Calculated properties

Task: estimate the r²SCAN result for a (100) slab of ordered Sn<sub>0.5</sub>Ge<sub>0.5</sub>O<sub>2</sub> (P-42<sub>1</sub>m, tetragonal).
Answer: γ<sub>surf</sub> 1.24 J/m2

Task: estimate the r2SCAN shifted to the HSE06 gap result for RbLaF<sub>4</sub> (P4/mmm, tetragonal).
Answer: direct optical absorption onset E<sub>onset</sub> at 1 μm⁻¹ 9.32 eV, calculated onset–gap separation (E<sub>onset</sub> − E<sub>gap</sub>) 0.76 eV, direct optical absorption onset E<sub>onset</sub> at 10 μm⁻¹ 9.41 eV, α<sub>dir</sub>(589 nm) 0.00 per μm and photovoltaic efficiency limit of a 0.5 μm film from direct optical transitions 0.0 %

Q: What does r2SCAN+SOC give for electron transport in Pb<sub>8</sub>Zn(BO<sub>3</sub>)<sub>6</sub> (R-3, rhombohedral)?
A: The maximum power factor per unit relaxation time (PF/τ) at 300 K is 12 ×10¹⁰ W/(m K² s), the maximum power factor per unit relaxation time (PF/τ) at 600 K is 14 ×10¹⁰ W/(m K² s) and the maximum power factor per unit relaxation time (PF/τ) at 900 K is 14 ×10¹⁰ W/(m K² s).

Task: estimate the r²SCAN result for ScGaGe2 (I4/mmm).
Answer: principal EFG component V<sub>zz</sub> at the Sc site -0.96 ×10²¹ V/m², Sc quadrupolar asymmetry parameter η<sub>Q</sub> 0.00, magnitude of e²qQ/h at the Sc site 5.13 MHz, highest Sc NQR frequency 1.10 MHz, principal EFG component V<sub>zz</sub> at the Ga site 8.12 ×10²¹ V/m² and Ga quadrupolar asymmetry parameter η<sub>Q</sub> 0.00

Task: estimate the r2SCAN+rVV10 result for Al<sub>2</sub>P<sub>2</sub>Se<sub>6</sub> (R3, rhombohedral).
Answer: in-plane (ab) electron effective mass 0.29 m_0 and m<sub>e</sub>*[001] 0.81 m_0

Task: estimate the r2SCAN with hybrid band edges result for single-layer MoSe<sub>2</sub> covered by a-Al<sub>0.9</sub>Mg<sub>0.1</sub>O<sub>1.45</sub> (remark: a learned potential made the glass; this method failed its lab check).
Answer: conduction band offset (CBO, Al<sub>0.9</sub>Mg<sub>0.1</sub>O<sub>1.45</sub> relative to MoSe<sub>2</sub>) 1.892 eV and valence band offset (VBO, barrier for holes) 3.392 eV

Q: What does r2SCAN+U give for PbNiF6 (R-3) (at 300 K)?
A: The wavenumber below which vibrational modes carry 50% of the heat current is 46 cm^-1 and the wavenumber below which vibrational modes carry 90% of the heat current is 89 cm^-1.

Task: estimate the HSE result for N<sub>2</sub>H<sub>9</sub>InP<sub>2</sub>O<sub>8</sub> (Fdd2, orthorhombic).
Answer: calculated minimum direct band gap 5.97 eV and calculated E<sub>g</sub> (with SOC) 5.97 eV

Task: estimate the r²SCAN result for Fe<sub>2</sub>PdAl<sub>3</sub> (P4/mmm, tetragonal).
Answer: magnetic moment 0.00 Bohr magnetons per atom

Q: What does r²SCAN give for MgZn2-type YbCd<sub>2</sub>?
A: The ytterbium phonon band centre is 68 cm^-1 and the cadmium phonon band centre is 91 cm^-1.

Task: estimate the AM05 result for MnReIr<sub>8</sub> (P4/m, tetragonal) (spins parallel).
Answer: volume 13.8 Å³/atom

Task: estimate the PBEsol+DMFT result for Na<sub>3</sub>K<sub>3</sub>Zn<sub>2</sub>NiO<sub>6</sub> (P31m, trigonal).
Answer: highest long-lived on-site d-electron moment in the paramagnetic (PM) phase 1.936 μ_B and max. instantaneous d moment 1.979 μ_B

Q: What does r²SCAN give for Li<sub>4</sub>CaB<sub>10</sub>O<sub>16</sub>(OH)<sub>4</sub> (Pnc2, orthorhombic)?
A: The closest H–O contact distance is 0.96 Å, the closest B–O contact distance is 1.35 Å, the closest Li–O contact distance is 1.93 Å and the closest Ca–O contact distance is 2.38 Å.

Q: What does r2SCAN+U+rVV10 give for MnIrBr6 (No. 162)?
A: The real relative permittivity (n² − k²) at 633 nm is 4.1 and the imaginary part of the dielectric function at 633 nm is 0.57.

Task: estimate the r2SCAN with HSE06 band edges result for a F atom occupying a Se lattice site in palladium(II) selenide (PdSe) (P4<sub>2</sub>/mbc, tetragonal) (site 8g at 0.4 0.9 0.25, in the growth that favours it most) (remark: further charges may be stable).
Answer: defect formation energy of the +1 charge state for E<sub>F</sub> at the valence band edge -0.24 eV and defect formation energy of the 0 charge state for E<sub>F</sub> at the valence band edge 0.66 eV

Q: What does optB86b-vdW give for the (11-20) surface of LiAuH2 (R-3m) (7.8 Å film) (remark: doubtful: it includes the strain energy of another functional's geometry)?
A: The γ<sub>surf</sub> is 0.51 J/m2.

Q: What does GGA-PBEsol give for Nb<sub>6</sub>C<sub>2</sub>ON<sub>3</sub> (Cm, monoclinic) (-2.4% biaxial strain in the (001) plane)?
A: The lowest ω<sub>opt</sub>(Γ) (< 0 if imaginary) is 186.4 cm^-1.

Q: What does HSE06+SOC give for In<sub>0.625</sub>Ga<sub>0.375</sub>As<sub>0.9375</sub>P<sub>0.0625</sub>/InAs<sub>0.375</sub>P<sub>0.625</sub>, strained to InP (001)?
A: The CBO (InAs<sub>0.375</sub>P<sub>0.625</sub> relative to In<sub>0.625</sub>Ga<sub>0.375</sub>As<sub>0.9375</sub>P<sub>0.0625</sub>) is 0.172 eV, the VBO (In<sub>0.625</sub>Ga<sub>0.375</sub>As<sub>0.9375</sub>P<sub>0.0625</sub> relative to InAs<sub>0.375</sub>P<sub>0.625</sub>) is 0.189 eV, the calculated band gap E<sub>g</sub> of In<sub>0.625</sub>Ga<sub>0.375</sub>As<sub>0.9375</sub>P<sub>0.0625</sub> is 0.595 eV and the calculated band gap E<sub>g</sub> of InAs<sub>0.375</sub>P<sub>0.625</sub> is 0.956 eV.

Task: estimate the HSE result for GdTbCl<sub>6</sub> (C2, monoclinic) (remark: 4f levels left out).
Answer: calculated minimum direct band gap 5.90 eV

Q: What does r²SCAN give for interstitial He in Ti6N7 (R-3) (remark: in a cell of 13 atoms)?
A: The binding energy (BE) of one additional He atom is -1.07 eV and the volume change on inserting one He atom is 2.2 Å³.

Q: What does HSE give for a (10-11) slab of tungsten(VI) oxide (WO<sub>3</sub>) (R-3c, rhombohedral) (a half-occupied layer of O termination above O and W, from the bulk band edges)?
A: The CBM depth below vacuum is 7.89 eV.
Experimentally, WO3 (P21/c) has a surface electron affinity of 6.4 eV.

Q: What does r²SCAN give for Li<sub>4</sub>Ga<sub>3</sub>Si<sub>3</sub>O<sub>12</sub>Br sodalite (at 300 K)?
A: The median phonon MFP for thermal transport is 100 nm, the median group velocity of heat-carrying phonons is 2.9 km/s and the median τ of heat-carrying phonons is 29 ps.

Task: estimate the r²SCAN result for Ni<sub>5</sub>Al<sub>3</sub> (Cmmm, orthorhombic).
Answer: average QTAIM atomic volume of Ni 14.9 Å³ and average QTAIM atomic volume of Al 5.4 Å³

Q: What does HSE06+D3 give for cesium nitrate (CsNO<sub>3</sub>) (Pmmn, orthorhombic)?
A: The magnetic moment is 0.00 Bohr magnetons per atom.

Q: What does GGA-PBEsol give for Pd<sub>4</sub>Cu<sub>3</sub>Ga (Cmmm, orthorhombic) (Cmmm order with 42% unlike pairs)?
A: The near-Fermi-level density of states (DOS, window half-width ≈ 0.4 eV) is 0.266 states/eV per atom and the ΔE vs. I4/mmm order is 5.828 meV/atom.

Task: estimate the r²SCAN result for La<sub>2</sub>YIn<sub>9</sub> (P4/mmm, tetragonal).
Answer: Bader partial charge averaged over La sites 1.22 e, Bader partial charge averaged over Y sites 1.46 e and Bader partial charge averaged over In sites -0.43 e

Q: What does r2SCAN+rVV10 with HSE06 band edges give for P63/mmc Al5C3N(0001) on P3121 BaZnO2(10-10)?
A: The VBO (Al<sub>5</sub>C<sub>3</sub>N relative to BaZnO<sub>2</sub>) is 1.35 eV and the CBO (Al<sub>5</sub>C<sub>3</sub>N relative to BaZnO<sub>2</sub>) is -0.33 eV.

Task: estimate the r2SCAN with HSE06 band edges result for the H interstitial in LaCuTeS (P2<sub>1</sub>/c, monoclinic).
Answer: donor level (+1/0) above E<sub>v</sub> 0.38 eV, donor level (+1/0) below E<sub>c</sub> 0.68 eV, acceptor level (0/-1) above E<sub>v</sub> 0.62 eV and acceptor level (0/-1) below E<sub>c</sub> 0.44 eV

Q: What does r²SCAN give for cesium hypophosphite (CsH<sub>2</sub>PO<sub>2</sub>) (Pnma, orthorhombic)?
A: The principal EFG component V<sub>zz</sub> at the O site is 7.13 ×10²¹ V/m², the O quadrupolar asymmetry parameter η<sub>Q</sub> is 0.20, the magnitude of e²qQ/h at the O site is 4.42 MHz and the highest O NQR frequency is 1.31 MHz.

Q: What does r²SCAN give for K<sub>3</sub>TlY<sub>2</sub>O<sub>6</sub> (C2/m, monoclinic)?
A: The hole mass 16° off the a-axis is 3.1 m_0, the hole effective mass along [010] is 4.6 m_0 and the hole effective mass at 16° from the c* axis is 16 m_0.

Q: What does r2SCAN+rVV10 and r2SCAN give for BaCuPS<sub>4</sub> (I-4, tetragonal)?
A: The wavenumber of the most intense Raman band is 407 cm^-1, the area fraction of the most intense Raman line in per cent is 49, the absolute Raman efficiency of the dominant peak is 3100 ×10⁻⁹ per cm per sr, the Raman efficiency (total) is 6200 ×10⁻⁹ per cm per sr and the directionally averaged high-frequency permittivity is 5.27.

Task: estimate the r2SCAN+rVV10 result for C<sub>24</sub>H<sub>30</sub>Cl<sub>2</sub>N<sub>6</sub>Pd (P-1, triclinic).
Answer: number of 2p electrons per carbon atom in filled states 2.8, occupied C 2p band center relative to the valence band maximum -4.94 eV, number of 3p electrons per chlorine atom in filled states 5.5 and occupied Cl 3p band center relative to the valence band maximum -1.78 eV